Within DFT (r2SCAN), Ca₃IrCu₂ (Pnma) is found to have a distance to the convex hull of 52 meV atom⁻¹, a cohesive energy Ec of 3.74 eV/atom, a density of states at the Fermi level of 0.64 per eV per atom, a bare electronic specific heat coefficient γ of 9.06 mJ/(mol K²), a mass per unit volume of 5.09 g/cm3 and a DFT+SOC formation energy of -0.199 eV/atom. NaCeZrS₄ (Imma) was studied in r2SCAN+rVV10, where its distance to the convex hull equals 101 meV atom⁻¹, its cohesive energy Ec equals 5.32 eV/atom, its density of states at the Fermi level equals 0.31 per eV per atom, its bare electronic specific heat coefficient γ equals 5.18 mJ/(mol K²) and its mass per unit volume equals 3.49 g/cm3. V₆AuAs (Pm3̄) was studied in DFT (r2SCAN), where its distance to the convex hull equals 37 meV atom⁻¹, its cohesive energy Ec equals 4.58 eV/atom, its density of states at the Fermi level equals 0.52 per eV per atom, its bare electronic specific heat coefficient γ equals 9.84 mJ/(mol K²), its mass per unit volume equals 8.49 g/cm3 and its DFT+SOC formation energy equals -0.306 eV/atom. Within DFT (r2SCAN), Zr₃CoAs₂ (Pnma) is found to have a distance to the convex hull of 38 meV atom⁻¹, a cohesive energy Ec of 5.56 eV/atom, a density of states at the Fermi level of 0.53 per eV per atom, a bare electronic specific heat coefficient γ of 7.50 mJ/(mol K²) and a mass per unit volume of 7.43 g/cm3. MgPd₂Zn (P4/mmm) was studied in DFT (r2SCAN), where its distance to the convex hull equals 14 meV atom⁻¹, its cohesive energy Ec equals 3.50 eV/atom, its density of states at the Fermi level equals 0.23 per eV per atom, its bare electronic specific heat coefficient γ equals 2.16 mJ/(mol K²) and its mass per unit volume equals 8.50 g/cm3. Experiment gives Cs4(O2)3 (cubic D7_3, I-43d) a density of 4.25 g/cm³. Cs₄(O₂)₃ (P1) was studied in DFT (r2SCAN), where its distance to the convex hull equals 0.0 meV atom⁻¹, its cohesive energy Ec equals 3.01 eV/atom, its density of states at the Fermi level equals 0.74 per eV per atom, its bare electronic specific heat coefficient γ equals 17.4 mJ/(mol K²) and its mass per unit volume equals 4.47 g/cm3. Sc2MgRh4Ga (R-3m) was studied in DFT (r2SCAN), where its distance to the convex hull equals 1 meV atom⁻¹, its cohesive energy Ec equals 5.24 eV/atom, its density of states at the Fermi level equals 0.34 per eV per atom, its bare electronic specific heat coefficient γ equals 6.48 mJ/(mol K²) and its mass per unit volume equals 8.14 g/cm3. BaAu7Ge2 (Cmmm) was studied in DFT (r2SCAN), where its distance to the convex hull equals 70 meV atom⁻¹, its cohesive energy Ec equals 3.61 eV/atom, its density of states at the Fermi level equals 0.27 per eV per atom, its bare electronic specific heat coefficient γ equals 6.4 mJ/(mol K²), its mass per unit volume equals 11.96 g/cm3 and its DFT+SOC formation energy equals -0.236 eV/atom. Within DFT (r2SCAN), Co2RhIr2 (P-3m1) is found to have a distance to the convex hull of 45 meV atom⁻¹, a cohesive energy Ec of 5.80 eV/atom, a density of states at the Fermi level of 0.99 per eV per atom, a bare electronic specific heat coefficient γ of 11.65 mJ/(mol K²), a mass per unit volume of 15.53 g/cm3 and a DFT+SOC formation energy of 0.018 eV/atom. Within DFT (r2SCAN), V₃MnFe₂ (P4/mmm) is found to have a distance to the convex hull of 29 meV atom⁻¹, a cohesive energy Ec of 4.55 eV/atom, a density of states at the Fermi level of 0.46 per eV per atom, a bare electronic specific heat coefficient γ of 6.42 mJ/(mol K²) and a mass per unit volume of 6.73 g/cm3. Pt6Cu5 (P1) was studied in DFT (r2SCAN), where its distance to the convex hull equals 46 meV atom⁻¹, its cohesive energy Ec equals 5.00 eV/atom, its density of states at the Fermi level equals 0.64 per eV per atom, its bare electronic specific heat coefficient γ equals 16.7 mJ/(mol K²), its mass per unit volume equals 16.34 g/cm3 and its DFT+SOC formation energy equals -0.121 eV/atom. Within DFT (r2SCAN), Hf₂NiIr₃Si₄ (P4̄m2) is found to have a distance to the convex hull of 81 meV atom⁻¹, a cohesive energy Ec of 6.61 eV/atom, a density of states at the Fermi level of 0.45 per eV per atom, a bare electronic specific heat coefficient γ of 10.7 mJ/(mol K²), a mass per unit volume of 12.18 g/cm3 and a DFT+SOC formation energy of -0.870 eV/atom. Within DFT (r2SCAN), YMgCo (P-62m) is found to have a distance to the convex hull of 129 meV atom⁻¹, a cohesive energy Ec of 3.51 eV/atom, a density of states at the Fermi level of 0.66 per eV per atom, a bare electronic specific heat coefficient γ of 4.65 mJ/(mol K²) and a mass per unit volume of 4.63 g/cm3. Within DFT (r2SCAN), LaMg2Pd9 (P4/mmm) is found to have a distance to the convex hull of 30 meV atom⁻¹, a cohesive energy Ec of 4.25 eV/atom, a density of states at the Fermi level of 0.80 per eV per atom, a bare electronic specific heat coefficient γ of 22.7 mJ/(mol K²) and a mass per unit volume of 9.69 g/cm3. Zr₃PdGa₃ (C2/m) was studied in DFT (r2SCAN), where its distance to the convex hull equals 33 meV atom⁻¹, its cohesive energy Ec equals 4.97 eV/atom, its density of states at the Fermi level equals 0.56 per eV per atom, its bare electronic specific heat coefficient γ equals 9.17 mJ/(mol K²) and its mass per unit volume equals 7.54 g/cm3. Sr2Ca6Ir (Fm-3m) was studied in DFT (r2SCAN), where its distance to the convex hull equals 17 meV atom⁻¹, its cohesive energy Ec equals 2.72 eV/atom, its density of states at the Fermi level equals 0.82 per eV per atom, its bare electronic specific heat coefficient γ equals 17.28 mJ/(mol K²), its mass per unit volume equals 2.70 g/cm3 and its DFT+SOC formation energy equals -0.132 eV/atom. Within DFT (r2SCAN), LaY₂Pd₉ (R3̄m) is found to have a distance to the convex hull of 102 meV atom⁻¹, a cohesive energy Ec of 4.85 eV/atom, a density of states at the Fermi level of 0.50 per eV per atom, a bare electronic specific heat coefficient γ of 14.0 mJ/(mol K²) and a mass per unit volume of 9.53 g/cm3. Mn₃RhPt₁₂ (P4/mmm) was studied in DFT (r2SCAN), where its distance to the convex hull equals 10 meV atom⁻¹, its cohesive energy Ec equals 5.59 eV/atom, its density of states at the Fermi level equals 0.84 per eV per atom, its bare electronic specific heat coefficient γ equals 31.8 mJ/(mol K²), its mass per unit volume equals 18.08 g/cm3 and its DFT+SOC formation energy equals -0.371 eV/atom. Within DFT (r2SCAN), CoRh₂Al₄ (P4/mmm) is found to have a distance to the convex hull of 60 meV atom⁻¹, a cohesive energy Ec of 5.09 eV/atom, a density of states at the Fermi level of 0.37 per eV per atom, a bare electronic specific heat coefficient γ of 6.09 mJ/(mol K²) and a mass per unit volume of 6.23 g/cm3. Sr₂Au₆AlSi (R3̄m) was studied in DFT (r2SCAN), where its distance to the convex hull equals 72 meV atom⁻¹, its cohesive energy Ec equals 3.81 eV/atom, its density of states at the Fermi level equals 0.32 per eV per atom, its bare electronic specific heat coefficient γ equals 7.4 mJ/(mol K²), its mass per unit volume equals 10.32 g/cm3 and its DFT+SOC formation energy equals -0.582 eV/atom. Within DFT (r2SCAN), WMoSi₄ (C2/m) is found to have a distance to the convex hull of 1 meV atom⁻¹, a cohesive energy Ec of 5.77 eV/atom, a density of states at the Fermi level of 0.07 per eV per atom, a bare electronic specific heat coefficient γ of 0.96 mJ/(mol K²), a mass per unit volume of 8.11 g/cm3 and a DFT+SOC formation energy of -0.379 eV/atom. MgCu₂Ga₃ (Immm) was studied in DFT (r2SCAN), where its distance to the convex hull equals 57 meV atom⁻¹, its cohesive energy Ec equals 3.12 eV/atom, its density of states at the Fermi level equals 0.28 per eV per atom, its bare electronic specific heat coefficient γ equals 4.02 mJ/(mol K²) and its mass per unit volume equals 6.43 g/cm3. WFeRh2 (P4/mmm) was studied in DFT (r2SCAN), where its distance to the convex hull equals 112 meV atom⁻¹, its cohesive energy Ec equals 5.99 eV/atom, its density of states at the Fermi level equals 0.40 per eV per atom, its bare electronic specific heat coefficient γ equals 3.80 mJ/(mol K²), its mass per unit volume equals 13.48 g/cm3 and its DFT+SOC formation energy equals -0.106 eV/atom. Within DFT (r2SCAN), PaPt₅ (F4̄3m) is found to have a distance to the convex hull of 0.0 meV atom⁻¹, a cohesive energy Ec of 6.61 eV/atom, a density of states at the Fermi level of 0.38 per eV per atom, a bare electronic specific heat coefficient γ of 5.34 mJ/(mol K²), a mass per unit volume of 19.23 g/cm3 and a DFT+SOC formation energy of -0.799 eV/atom.